Simulation summary

Crystal  Symmetry  Theory  Result
C16H16O4S  P-1  r2SCAN+rVV10  S 3p orbital occupancy per atom 4.1; barycentre of the filled part of the S 3p band referenced to the valence band edge Ev -3.02 eV
CsAgGeF6  P312  DFT (r2SCAN)  Ge 4p orbital occupancy per atom 0.7; barycentre of the filled part of the Ge 4p band referenced to the valence band edge Ev -5.68 eV; F 2p orbital occupancy per atom 5.6; barycentre of the filled part of the F 2p band referenced to the valence band edge Ev -3.78 eV
CsCo2P6O18  C2/m  r2SCAN+U  Cs 5p orbital occupancy per atom 6.0; occupied Cs 5p band centre relative to EF -7.01 eV; Co 3d orbital occupancy per atom 6.9; occupied Co 3d band centre relative to EF -4.04 eV; P 3p orbital occupancy per atom 1.0; occupied P 3p band centre relative to EF -6.61 eV
TiVMo2O6  R3  r2SCAN+U  Ti 3d orbital occupancy per atom 1.9; barycentre of the filled part of the Ti 3d band referenced to the valence band edge Ev -5.49 eV; V 3d orbital occupancy per atom 3.4; barycentre of the filled part of the V 3d band referenced to the valence band edge Ev -1.31 eV; Mo 4d orbital occupancy per atom 4.1; barycentre of the filled part of the Mo 4d band referenced to the valence band edge Ev -3.69 eV
CsPuIrO6  C2/m  r2SCAN+U  Ir 5d orbital occupancy per atom 6.1; occupied Ir 5d band centre relative to EF -4.89 eV; O 2p orbital occupancy per atom 4.7; occupied O 2p band centre relative to EF -3.42 eV
BaCaMg2In4  R-3m  DFT (r2SCAN)  Ba 5p orbital occupancy per atom 6.0; occupied Ba 5p band centre relative to EF -14.19 eV; In 5s orbital occupancy per atom 1.5; occupied In 5s band centre relative to EF -5.31 eV; In 5p orbital occupancy per atom 2.7; occupied In 5p band centre relative to EF -2.09 eV
C12H16S2  Pc  r2SCAN+rVV10  C 2p orbital occupancy per atom 3.2; barycentre of the filled part of the C 2p band referenced to the valence band edge Ev -5.35 eV; H 1s orbital occupancy per atom 0.7; barycentre of the filled part of the H 1s band referenced to the valence band edge Ev -5.48 eV; S 3p orbital occupancy per atom 4.1; barycentre of the filled part of the S 3p band referenced to the valence band edge Ev -3.65 eV
RbInHfF6  P-31c  DFT (r2SCAN)  Hf 5d orbital occupancy per atom 1.5; barycentre of the filled part of the Hf 5d band referenced to the valence band edge Ev -5.01 eV; F 2p orbital occupancy per atom 5.6; barycentre of the filled part of the F 2p band referenced to the valence band edge Ev -4.04 eV
Ba2PtGa3  Fmmm  DFT (r2SCAN)  Ga 4p orbital occupancy per atom 2.5; occupied Ga 4p band centre relative to EF -2.23 eV
KNaY2F8  Pmmm  DFT (r2SCAN)  K 3p orbital occupancy per atom 6.0; barycentre of the filled part of the K 3p band referenced to the valence band edge Ev -8.84 eV; Y 4d orbital occupancy per atom 0.9; barycentre of the filled part of the Y 4d band referenced to the valence band edge Ev -2.34 eV; F 2p orbital occupancy per atom 5.6; barycentre of the filled part of the F 2p band referenced to the valence band edge Ev -1.49 eV
Na4U3MoN8  R-3m  DFT (r2SCAN)  U 6d orbital occupancy per atom 1.9; barycentre of the filled part of the U 6d band referenced to the valence band edge Ev -4.05 eV; U 5f orbital occupancy per atom 2.6; barycentre of the filled part of the U 5f band referenced to the valence band edge Ev -2.18 eV; Mo 4d orbital occupancy per atom 4.3; barycentre of the filled part of the Mo 4d band referenced to the valence band edge Ev -2.57 eV
Li4Cr2(HPO4)3(PO4)  P1  r2SCAN+U  Cr 3d orbital occupancy per atom 4.2; barycentre of the filled part of the Cr 3d band referenced to the valence band edge Ev -3.35 eV; H 1s orbital occupancy per atom 0.2; barycentre of the filled part of the H 1s band referenced to the valence band edge Ev -9.81 eV; P 3p orbital occupancy per atom 1.0; barycentre of the filled part of the P 3p band referenced to the valence band edge Ev -8.08 eV
CaAuScTe3  Cmcm  r2SCAN+rVV10  Au 5d orbital occupancy per atom 9.8; barycentre of the filled part of the Au 5d band referenced to the valence band edge Ev -4.82 eV; Sc 3d orbital occupancy per atom 1.7; barycentre of the filled part of the Sc 3d band referenced to the valence band edge Ev -2.76 eV; Te 5s orbital occupancy per atom 1.8; barycentre of the filled part of the Te 5s band referenced to the valence band edge Ev -11.69 eV
C28H30O2S2  P-1  r2SCAN+rVV10  C 2p orbital occupancy per atom 2.8; barycentre of the filled part of the C 2p band referenced to the valence band edge Ev -5.44 eV; H 1s orbital occupancy per atom 0.7; barycentre of the filled part of the H 1s band referenced to the valence band edge Ev -5.65 eV; O 2p orbital occupancy per atom 4.5; barycentre of the filled part of the O 2p band referenced to the valence band edge Ev -4.48 eV
ordered In0.5Al0.5F2  C2/m  r2SCAN+rVV10  F 2p orbital occupancy per atom 5.6; barycentre of the filled part of the F 2p band referenced to the valence band edge Ev -6.38 eV
Fe3Ru  Pmmn  DFT (r2SCAN)  Fe 3d orbital occupancy per atom 6.7; occupied Fe 3d band centre relative to EF -3.07 eV; Ru 4d orbital occupancy per atom 7.5; occupied Ru 4d band centre relative to EF -3.04 eV
WPd4Cu  Pmmm  DFT (r2SCAN)  W 5d orbital occupancy per atom 4.8; occupied W 5d band centre relative to EF -3.16 eV; Pd 4d orbital occupancy per atom 9.3; occupied Pd 4d band centre relative to EF -3.23 eV; Cu 3d orbital occupancy per atom 9.8; occupied Cu 3d band centre relative to EF -2.26 eV
Y5InTe4  I4/m  r2SCAN+rVV10  Y 4d orbital occupancy per atom 2.1; occupied Y 4d band centre relative to EF -3.06 eV; In 5s orbital occupancy per atom 1.2; occupied In 5s band centre relative to EF -5.73 eV; In 5p orbital occupancy per atom 2.7; occupied In 5p band centre relative to EF -1.43 eV
NaFeAmWO6  P21  r2SCAN+U  Fe 3d orbital occupancy per atom 6.1; barycentre of the filled part of the Fe 3d band referenced to the valence band edge Ev -3.70 eV; Am 6d orbital occupancy per atom 1.1; barycentre of the filled part of the Am 6d band referenced to the valence band edge Ev -4.87 eV; Am 5f orbital occupancy per atom 6.2; barycentre of the filled part of the Am 5f band referenced to the valence band edge Ev -0.83 eV
V11Pt  Immm  DFT (r2SCAN)  V 3d orbital occupancy per atom 4.0; occupied V 3d band centre relative to EF -1.41 eV; Pt 5d orbital occupancy per atom 8.8; occupied Pt 5d band centre relative to EF -4.77 eV
V4CoAuC2  P-6m2  DFT (r2SCAN)  V 3d orbital occupancy per atom 3.9; occupied V 3d band centre relative to EF -2.57 eV; Co 3d orbital occupancy per atom 7.7; occupied Co 3d band centre relative to EF -2.41 eV; Au 5d orbital occupancy per atom 9.6; occupied Au 5d band centre relative to EF -5.09 eV
ZrRhCuAl  F-43m  DFT (r2SCAN)  Zr 4d orbital occupancy per atom 3.1; occupied Zr 4d band centre relative to EF -2.74 eV; Rh 4d orbital occupancy per atom 8.4; occupied Rh 4d band centre relative to EF -2.89 eV; Cu 3d orbital occupancy per atom 9.7; occupied Cu 3d band centre relative to EF -3.47 eV
KGeIO6  P312  DFT (r2SCAN)  I 5p orbital occupancy per atom 1.5; barycentre of the filled part of the I 5p band referenced to the valence band edge Ev -5.57 eV; O 2p orbital occupancy per atom 4.9; barycentre of the filled part of the O 2p band referenced to the valence band edge Ev -1.91 eV
TlPbSnBr5  C2/c  r2SCAN+rVV10  Sn 5s orbital occupancy per atom 1.9; barycentre of the filled part of the Sn 5s band referenced to the valence band edge Ev -4.85 eV; Sn 5p orbital occupancy per atom 1.5; Br 4p orbital occupancy per atom 5.4; barycentre of the filled part of the Br 4p band referenced to the valence band edge Ev -2.03 eV